{"compound": "Y₃Ir₃Si", "space_group": "#12", "method": "DFT (r2SCAN)", "minimum iridium–silicon bond distance d_min [Å]": 2.36, "nearest-neighbour Ir–Ir distance [Å]": 2.67, "minimum yttrium–iridium bond distance d_min [Å]": 2.86, "minimum yttrium–silicon bond distance d_min [Å]": 2.95}
{"compound": "Na₃BiCr₂S₆", "space_group": "#12", "method": "DFT (r2SCAN)", "minimum chromium–sulfur bond distance d_min [Å]": 2.47, "minimum sodium–sulfur bond distance d_min [Å]": 2.72, "minimum bismuth–sulfur bond distance d_min [Å]": 2.76}
{"compound": "BaCu₃GaS₄", "space_group": "#154", "method": "DFT (r2SCAN)", "minimum gallium–sulfur bond distance d_min [Å]": 2.29, "minimum copper–sulfur bond distance d_min [Å]": 2.33, "minimum barium–sulfur bond distance d_min [Å]": 3.20}
{"compound": "Na₃HgF₆", "space_group": "#146", "method": "DFT (r2SCAN)", "minimum mercury–fluorine bond distance d_min [Å]": 2.18, "minimum sodium–fluorine bond distance d_min [Å]": 2.24}
{"compound": "Cs₃Sr₂UTe₆", "space_group": "#12", "method": "r2SCAN+rVV10", "minimum uranium–tellurium bond distance d_min [Å]": 3.02, "minimum strontium–tellurium bond distance d_min [Å]": 3.32, "minimum cesium–tellurium bond distance d_min [Å]": 3.75}
{"compound": "La₃Al₅", "space_group": "#63", "method": "DFT (r2SCAN)", "nearest-neighbour Al–Al distance [Å]": 2.66, "minimum lanthanum–aluminum bond distance d_min [Å]": 3.25}
{"compound": "Ag₆InGa₁₂", "space_group": "#166", "method": "DFT (r2SCAN)", "nearest-neighbour Ga–Ga distance [Å]": 2.69, "minimum silver–gallium bond distance d_min [Å]": 2.73, "minimum indium–gallium bond distance d_min [Å]": 2.78}
{"compound": "Zr₄PdSi", "space_group": "#124", "method": "DFT (r2SCAN)", "nearest-neighbour Pd–Pd distance [Å]": 2.68, "nearest-neighbour Si–Si distance [Å]": 2.68, "minimum zirconium–silicon bond distance d_min [Å]": 2.82}
{"compound": "Cs3Cr2I9", "space_group": "P63/mmc", "method": "r2SCAN+U+rVV10", "minimum chromium–iodine bond distance d_min [Å]": 2.69, "minimum cesium–iodine bond distance d_min [Å]": 3.96}
{"compound": "ScIr4ZnGa2", "space_group": "P4/mmm", "method": "DFT (r2SCAN)", "minimum iridium–gallium bond distance d_min [Å]": 2.61, "minimum iridium–zinc bond distance d_min [Å]": 2.61, "minimum scandium–iridium bond distance d_min [Å]": 2.68}
{"compound": "Sr2V2O7", "space_group": "P-1", "method": "DFT (r2SCAN)", "minimum vanadium–oxygen bond distance d_min [Å]": 1.65, "minimum strontium–oxygen bond distance d_min [Å]": 2.41}
{"compound": "V₄Rh₄Pt₅", "space_group": "#87", "method": "DFT (r2SCAN)", "minimum vanadium–rhodium bond distance d_min [Å]": 2.57, "minimum vanadium–platinum bond distance d_min [Å]": 2.59, "nearest-neighbour Pt–Pt distance [Å]": 2.75}
{"compound": "Sr₃Ag₂", "space_group": "#127", "method": "DFT (r2SCAN)", "nearest-neighbour Ag–Ag distance [Å]": 2.90, "minimum strontium–silver bond distance d_min [Å]": 3.42}
{"compound": "Ag₂InGa₂", "space_group": "#194", "method": "DFT (r2SCAN)", "minimum silver–gallium bond distance d_min [Å]": 2.64, "minimum silver–indium bond distance d_min [Å]": 2.82}
{"compound": "Tl5S2I", "space_group": "I4/mcm", "method": "r2SCAN+rVV10", "minimum thallium–sulfur bond distance d_min [Å]": 2.95, "minimum thallium–iodine bond distance d_min [Å]": 3.41}
{"compound": "InNbF₆", "space_group": "#148", "method": "DFT (r2SCAN)", "minimum niobium–fluorine bond distance d_min [Å]": 1.91, "minimum indium–fluorine bond distance d_min [Å]": 2.75}
{"compound": "Zr₃MoRh₂", "space_group": "#164", "method": "DFT (r2SCAN)", "minimum zirconium–molybdenum bond distance d_min [Å]": 2.77, "minimum zirconium–rhodium bond distance d_min [Å]": 2.82}
{"compound": "Ca2MnNi3Ge4", "space_group": "P-4m2", "method": "DFT (r2SCAN)", "minimum nickel–germanium bond distance d_min [Å]": 2.38, "minimum manganese–germanium bond distance d_min [Å]": 2.48, "minimum calcium–germanium bond distance d_min [Å]": 3.10}
{"compound": "KNaMnSe₃", "space_group": "#2", "method": "r2SCAN+rVV10", "minimum manganese–selenium bond distance d_min [Å]": 2.42, "minimum sodium–selenium bond distance d_min [Å]": 2.86, "minimum potassium–selenium bond distance d_min [Å]": 3.28}
{"compound": "Fr₂AgF₆", "space_group": "#139", "method": "DFT (r2SCAN)", "minimum silver–fluorine bond distance d_min [Å]": 1.90, "minimum francium–fluorine bond distance d_min [Å]": 3.26}
{"compound": "CoSbP", "space_group": "P21/c", "method": "DFT (r2SCAN)", "minimum cobalt–phosphorus bond distance d_min [Å]": 2.21, "minimum cobalt–antimony bond distance d_min [Å]": 2.55}
{"compound": "AgInZrS₄", "space_group": "#74", "method": "DFT (r2SCAN)", "minimum silver–sulfur bond distance d_min [Å]": 2.51, "minimum zirconium–sulfur bond distance d_min [Å]": 2.57, "minimum indium–sulfur bond distance d_min [Å]": 2.60}
{"compound": "La₃Co₂Cu₄", "space_group": "#12", "method": "DFT (r2SCAN)", "minimum cobalt–copper bond distance d_min [Å]": 2.39, "minimum lanthanum–cobalt bond distance d_min [Å]": 3.05, "minimum lanthanum–copper bond distance d_min [Å]": 3.07}
{"compound": "SrCuIn₃", "space_group": "#107", "method": "DFT (r2SCAN)", "minimum copper–indium bond distance d_min [Å]": 2.57, "minimum strontium–indium bond distance d_min [Å]": 3.46}